Q: What does GAM give for GeC (P-6m2)?
A: The unit cell volume (Z = 1) is 22.22 Å³.

Q: What does PBEsol give for Al4Si4As3P (Cm)?
A: The unit cell volume is 517.9 Å³ and the number of atoms in the cell is 24.

Task: estimate the r2SCAN+rVV10 result for K2NiF4-type AlNdCaO4 (I4mm).
Answer: unit cell volume 163.0 Å³ and number of formula units Z 2

Task: estimate the PET-MAD-S 1.6 (machine-learned potential) result for Bi2Au2AgK2Fr (C2/m).
Answer: unit cell volume 552.3 Å³ and number of atoms in the cell 16

Task: estimate the r2SCAN+U result for NiVF6 (R-3).
Answer: unit cell volume (hexagonal axes) 287.8 Å³ and number of atoms in the cell 24

Q: What does revPBE+D3 give for α-PbO2-type GeO2 (Pbcn)?
A: The unit cell volume (12 atoms) is 116.3 Å³.

Q: What does r2SCAN+SOC give for Zn3GeN (Pm-3m)?
A: The unit cell volume (5 atoms) is 70.56 Å³ and the volume per atom is 14.11 Å³.

Task: estimate the BLYP result for Ag3AsSe4 (P-43m).
Answer: unit cell volume 232.2 Å³ and number of formula units Z 1

Q: What does r2SCAN+rVV10 give for BeCd3Te4 (P-43m)?
A: The unit cell volume (Z = 1) is 249.3 Å³.

Task: estimate the HSE06+D3 result for OF6C (Imm2).
Answer: unit cell volume (Z = 2) 298.4 Å³

Q: What does r2SCAN+rVV10 give for trechmannite (AgAsS2)?
A: The unit cell volume (hexagonal axes, Z = 18) is 1530 Å³.

Q: What does r2SCAN+U give for TiMnSr2O6 (P4/mmm)?
A: The unit cell volume is 114.7 Å³ and the number of atoms in the cell is 10.

Q: What does PBEsol give for AgBGeO4 (I-4)?
A: The unit cell volume is 165.8 Å³ and the number of formula units Z is 2.

Task: estimate the EAM (force field) result for Pt3Co7Fe2 (Cm).
Answer: unit cell volume (24 atoms) 285.3 Å³

Task: estimate the r2SCAN result for Ge2BiIn3Te8 (Pm).
Answer: unit cell volume (Z = 1) 433.5 Å³

Q: What does LDA give for Sc5SiS4 (I4/m)?
A: The unit cell volume (Z = 2) is 343.0 Å³ and the volume per atom is 17.15 Å³.

Q: What does rSCAN give for NbZrSi (Ima2)?
A: The unit cell volume is 212.9 Å³, the number of atoms in the cell is 12 and the volume per atom is 17.74 Å³.

Task: estimate the MS0 result for CaSiN2 (I-42d).
Answer: unit cell volume 193.4 Å³, number of formula units Z 4 and volume per atom 12.09 Å³

Q: What does HSE06 give for Ga3V4Ta4Ge (P2/m)?
A: The unit cell volume is 180.4 Å³ and the number of formula units Z is 1.

Q: What does r2SCAN give for In3Pt2Ca (C2/m)?
A: The unit cell volume (36 atoms) is 806.4 Å³.

Q: What does PBEsol give for TaSbO5 (Cmcm)?
A: The unit cell volume is 384.6 Å³ and the number of formula units Z is 4.

Q: What does PET-MAD-S 1.6 (machine-learned potential) give for K3Ag2AuF6 (C2/m)?
A: The unit cell volume (Z = 2) is 513.4 Å³ and the volume per atom is 21.39 Å³.

Q: What does PBEsol give for Ge2C3 (C2/m)?
A: The unit cell volume (Z = 4) is 214.2 Å³ and the volume per atom is 10.71 Å³.

Q: What does r2SCAN give for Sn3Li4Se8 (R-3m)?
A: The unit cell volume (hexagonal axes) is 1060 Å³ and the number of atoms in the cell is 45.